Crystal & Space group & System & Method & Result \\
\hline
perovskite-type NbRbO$_{3}$ & Amm2 & - & r²SCAN & formation energy from the elements -2.7 eV atom⁻¹ \\
MgB$_{9}$N & R-3m & inner-shell 1s electrons of N atoms & HSE06 & core-level-to-VBM binding energy difference 396.06 eV \\